Simulation summary

Formula & Symmetry & Case & Method & Adsorption energy of intact CH4 (r²SCAN) [eV] \\
\hline
PrAgAl2 & R-3m & (01-12) surface & r2SCAN & -0.27 \\